Calculated properties

Calculations on Ni<sub>2</sub>RhPt<sub>3</sub> in P4/mmm with r2SCAN meta-GGA yield a net spin moment of 0.68 μ_B/atom.
With r2SCAN meta-GGA, we obtain for Sr<sub>2</sub>PtInO<sub>6</sub> in P2<sub>1</sub>/c a net spin moment of 0.10 μ_B/atom.